First-principles data

compound	symmetry	method	PDOS(EF) of hafnium 5d orbitals per eV per atom of Hf	PDOS(EF) of zirconium 4d orbitals per eV per atom of Zr	PDOS(EF) of nitrogen 2p orbitals per eV per atom of N
Hf3ZrN	Pm-3m	r2SCAN	0.61	1.44	0.030